First-principles data

Formula & Space group & Case & Functional & Computed band gap [eV] \\
\hline
Ga₂VPO₈ & P4̄, tetragonal & 2 + 2 superlattice & DSH & 8.06 \\
Mn₂PtNiN & P4/mmm, tetragonal & at 10 GPa & HSE06 & 0.00 \\
CrMn₃As₄ & P2/m, monoclinic & - & HSE06 & 0.00 \\
CeAuCd & P6̄2m, hexagonal & - & r2SCAN & 0.00 \\